[DFT (r2SCAN)] ZrInAl₂ in I4̄m2, tetragonal: DOS within ~0.2 eV of EF = 0.304 states/eV per atom, avg. Fermi velocity vF = 6.839 10⁵ m/s
[DFT (r2SCAN)] Rb2CuNiCl6 in P-3m1 (remark: doubtful: the average over energy may be far from the value at the Fermi level itself, and can even change the other way): DOS within ~0.2 eV of EF = 0.471 states/eV per atom
[MVS] HfTaSnTe₆ in P3m1, trigonal, +3% strain along [112̄0], no Poisson relaxation: DOS within ~0.2 eV of EF = 0.311 states/eV per atom
[vdW-DF3-opt1] Li₂In in Cmcm, orthorhombic: DOS within ~0.2 eV of EF = 0.277 states/eV per atom